Calculated properties

Formula & Symmetry & Functional & Conventional cell volume (Z = 1) [Å³] \\
\hline
Ru4CuAl3 & P4/mmm & r²SCAN & 105.0 \\